Calculated properties

Ga1 Ge1 H1 Sr1 [P3m1], temp. 600 K by DFT (r2SCAN) -> cubic anharmonicity of the forces at classical thermal amplitudes as a percentage of the harmonic term 28, coherence contribution to lattice thermal conductivity in percent 3
monoclinic Ta₆S, temp. 600 K by DFT (r2SCAN) -> cubic anharmonicity of the forces at classical thermal amplitudes as a percentage of the harmonic term 17, four-phonon percentage of the total scattering rate of heat-carrying phonons 6, coherence contribution to lattice thermal conductivity in percent 7
BiAsO4 [P21/c], at 300 K by DFT (r2SCAN) -> cubic anharmonicity of the forces at classical thermal amplitudes as a percentage of the harmonic term 15, four-phonon percentage of the total scattering rate of heat-carrying phonons 14, coherence contribution to lattice thermal conductivity in percent 30
delta-AlO(OH) [Pmn2₁], temp. 300 K by DFT (r2SCAN) -> cubic anharmonicity of the forces at classical thermal amplitudes as a percentage of the harmonic term 13, four-phonon percentage of the total scattering rate of heat-carrying phonons 5, coherence contribution to lattice thermal conductivity in percent 1
ordered Mg₀.₂₅Cd₀.₇₅Te [Amm2], temp. 300 K by r2SCAN+rVV10 -> cubic anharmonicity of the forces at classical thermal amplitudes as a percentage of the harmonic term 24, four-phonon percentage of the total scattering rate of heat-carrying phonons 31, coherence contribution to lattice thermal conductivity in percent 2
magnesium zinc arsenide Mg₂ZnAs₂ [P3m1], temp. 300 K by DFT (r2SCAN) -> cubic anharmonicity of the forces at classical thermal amplitudes as a percentage of the harmonic term 22, four-phonon percentage of the total scattering rate of heat-carrying phonons 12, coherence contribution to lattice thermal conductivity in percent 12
intermetallic BaCaPb [Pnma], temp. 600 K by DFT (r2SCAN) -> cubic anharmonicity of the forces at classical thermal amplitudes as a percentage of the harmonic term 28, four-phonon percentage of the total scattering rate of heat-carrying phonons 31, coherence contribution to lattice thermal conductivity in percent 11
calcium magnesium platinum oxide Ca₂MgPtO₆ [P2₁/c], temp. 300 K by DFT (r2SCAN) -> cubic anharmonicity of the forces at classical thermal amplitudes as a percentage of the harmonic term 16, four-phonon percentage of the total scattering rate of heat-carrying phonons 6, coherence contribution to lattice thermal conductivity in percent 7